Calculated properties

3C-SiC [F-43m], Ca on Si's site by HSE06 (remark: further charges may be stable) -> (1+/0) CTL above the VBM 0.77 eV, (1+/0) CTL below the CBM 1.46 eV, (0/1−) CTL above the VBM 1.28 eV, (0/1−) CTL below the CBM 0.95 eV, (1−/2−) CTL above the VBM 1.78 eV, (1−/2−) CTL below the CBM 0.45 eV
Li2B6O9F2 [Cc], interstitial O by r²SCAN with HSE06 band edges -> (1+/0) CTL above the VBM 1.59 eV, (1+/0) CTL below the CBM 6.52 eV, (0/1−) CTL above the VBM 2.96 eV, (0/1−) CTL below the CBM 5.15 eV
α-quartz O2Si [P3_221, no. 154], S_O–K_i complex by r2SCAN (remark: S_O–K_i(+2) is lower with its parts further apart; S_O–K_i(+1) is lower with its parts further apart) -> (2+/1+) CTL above the VBM -0.20 eV
lithium niobium oxide (Li3NbO4) [I-43m, no. 217], W_Nb center by HSE06 -> (1+/0) CTL above the VBM 4.33 eV, (1+/0) CTL below the CBM 1.32 eV, (0/1−) CTL above the VBM 4.86 eV, (0/1−) CTL below the CBM 0.78 eV
CdCu2GeS2Se2 [Fmm2, no. 42], H_i center by HSE06 -> (1+/1−) CTL above the VBM 1.10 eV, (1+/1−) CTL below the CBM 0.12 eV
gallium aluminum nitride (GaAl2N3) [Cm, no. 8], Al_i center by HSE06 (remark: further charges may be stable) -> (1+/1−) CTL above the VBM 4.34 eV, (1+/1−) CTL below the CBM 0.35 eV
wurtzite SeZn [P6_3mc, no. 186], Br_Se center by HSE06 -> (1+/0) CTL above the VBM 2.43 eV, (1+/0) CTL below the CBM 0.02 eV
magnesium zinc sulfide (MgZn3S4) [I-42m, no. 121], Al_Mg center by r²SCAN with HSE06 band edges -> (1+/0) CTL above the VBM 3.57 eV, (1+/0) CTL below the CBM 0.05 eV
zinc indium aluminum oxide (ZnInAlO4) [Cmcm, no. 63], N_O center, site 8g at 0.24 0.51 0.25 by DD-RSH-CAM -> (1+/0) CTL above the VBM 0.25 eV, (1+/0) CTL below the CBM 4.63 eV, (0/1−) CTL above the VBM 2.57 eV, (0/1−) CTL below the CBM 2.32 eV
CuOSbSe2Sr [P2_1/m, no. 11], vanadium-for-Cu substitution by r²SCAN with HSE06 band edges (remark: further charges may be stable) -> (4+/3+) CTL above the VBM 0.05 eV, (4+/3+) CTL below the CBM 1.82 eV, (3+/2+) CTL above the VBM 0.28 eV, (3+/2+) CTL below the CBM 1.59 eV, (2+/1+) CTL above the VBM 1.13 eV, (2+/1+) CTL below the CBM 0.74 eV
rutile SnO2 [P42/mnm], Sb on Sn's site next to a vacancy of O by PBE0 -> (3+/1+) CTL above the VBM 2.00 eV
titanium tin oxide (TiSn9O20) [C2/m, no. 12], v_Ti center by r²SCAN with HSE06 band edges -> (1+/0) CTL above the VBM 1.35 eV, (1+/0) CTL below the CBM 1.92 eV, (3−/4−) CTL above the VBM 2.46 eV, (3−/4−) CTL below the CBM 0.81 eV
K2Zn(H2P2O7)2·2H2O [P-1, no. 2], v_K center by DD-RSH-CAM (remark: further charges may be stable) -> (0/1−) CTL above the VBM 3.30 eV, (0/1−) CTL below the CBM 7.10 eV
SrSiO3 [Pm-3m], F on O's site by HSE06 (remark: further charges may be stable) -> (1+/0) CTL above the VBM 4.70 eV, (1+/0) CTL below the CBM 0.01 eV
gallium nitride (GaN), P_N–v_N complex by r2SCAN -> (3+/1+) CTL above the VBM -0.13 eV, (1+/0) CTL above the VBM 2.05 eV, (0/1−) CTL above the VBM 2.28 eV
Ga2O3 glass, P_Ga center, mean over sites by r2SCAN (remark: the same calculation in HSE06 failed its lab check; a learned potential made the glass; only 2 of 6 sites gave a value) -> (2+/1+) CTL above the VBM 2.91 eV, (1+/0) CTL above the VBM 1.58 eV